Computed values

- AgCaCl<sub>4</sub> [#140]: PBEsol unit cell volume (24 atoms) 564.3 Å³